Formula; Symmetry; Functional; Result
TiNbCN; #160; DFT-PBEsol; cell volume (hexagonal axes, 12 atoms) 122.4 Å³
Pb₂SeTe; #115; DFT-PBEsol; "cell volume 169.7 Å³; number of formula units Z 1"
HgPdS2; Pnnm; r²SCAN+rVV10; cell volume (8 atoms) 171.5 Å³
ScAlSe₃; #62; DFT (r2SCAN); "cell volume 526.8 Å³; number of formula units Z 4"
LiPtAuGa; F-43m; DFT (LDA); "cell volume 233.3 Å³; number of atoms in the cell 16"
YNbO₄ (yttrium niobate); #44; DFT-PBEsol; "cell volume 261.3 Å³; number of atoms in the cell 12"
Ir₄GeSi₃; #26; SevenNet-0 (machine-learned potential); "cell volume 238.9 Å³; number of formula units Z 2"
2H-silver aluminum oxide; -; DFT-PBEsol; cell volume (Z = 2) 87.91 Å³
Ti3W; Fm-3m; DFT (r2SCAN); "cell volume 264.3 Å³; number of atoms in the cell 16"
RuSi₄P₄; #1; r²SCAN+rVV10; "cell volume 150.5 Å³; number of formula units Z 1"
LuAu₂Si₂; #139; DFT (LDA); "cell volume 174.1 Å³; number of atoms in the cell 10"
ZnMgSe₂; #26; hybrid DFT (HSE06); "cell volume 197.7 Å³; number of formula units Z 2"
C₁₇H₁₈O₃; #2; r²SCAN+rVV10; "cell volume 674.9 Å³; number of atoms in the cell 76"
Zr₂HfC₃; #164; DFT-PBE; cell volume (Z = 1) 77.33 Å³
GeSi₃; #156; DFT-PBE; "cell volume 84.61 Å³; number of atoms in the cell 4"
CaY₂Ag; #99; DFT (r2SCAN); "cell volume 121.4 Å³; number of formula units Z 1; volume per atom 30.35 Å³"
NbSSe; #160; PBE+D3(BJ); "cell volume (hexagonal axes) 176.5 Å³; number of formula units Z 3; volume per atom 19.61 Å³"
cubic titanium(IV) sulfide; #227; DFT-PBEsol; "cell volume 888.1 Å³; number of atoms in the cell 48"
Na₂RhAs; #63; DFT (r2SCAN); cell volume (Z = 4) 337.4 Å³
Pb3As2Se6; P-3; r²SCAN+rVV10; "cell volume 321.0 Å³; number of formula units Z 1"
Au₂SnGe; #59; DFT (r2SCAN); "cell volume 170.4 Å³; number of formula units Z 2"
YScSeS; #8; DFT-PBEsol; "cell volume 484.1 Å³; number of formula units Z 6"
Ti₃IrSi₄; #6; PET-OMat-S (machine-learned potential); cell volume (8 atoms) 116.3 Å³
Na₂HgTe; #225; DFT-PBEsol; "cell volume 423.4 Å³; number of atoms in the cell 16; volume per atom 26.46 Å³"
Cd3IrO6; Ia-3; hybrid DFT (HSE06); "cell volume 1058 Å³; number of atoms in the cell 80; volume per atom 13.23 Å³"
BeAt₂; #15; optPBE-vdW; cell volume (Z = 4) 471.2 Å³
NbOCl₃ (niobium(V) oxychloride); #136; PET-OMAD-S+D3(BJ) (machine-learned potential); "cell volume 428.9 Å³; number of atoms in the cell 20"
K₃HfZr₂Te₆; #8; DFT (r2SCAN); cell volume (24 atoms) 756.4 Å³
cuprite copper(I) oxide; -; r²SCAN+rVV10; "cell volume 75.66 Å³; number of atoms in the cell 6"
hexagonal molybdenum disilicide; -; PET-OMAD-S (machine-learned potential); cell volume (9 atoms) 119.0 Å³
In₄PAs₃; #115; r²SCAN-L; "cell volume 224.0 Å³; number of formula units Z 1"
Ti₈Sn₁₅TeO₄₈; #35; hybrid DFT (HSE06); "cell volume (144 atoms) 1662 Å³; volume per atom 11.54 Å³"